First-principles data

crystal, symmetry, method, result
Sc₃N, R3̄c, r2SCAN, "unit cell volume (hexagonal axes, 24 atoms) 437.4 Å³"
ZrAs₂, Pnma, MACE-MPA-0 (machine-learned potential), unit cell volume 229.6 Å³; number of atoms in the cell 12; volume per atom 19.14 Å³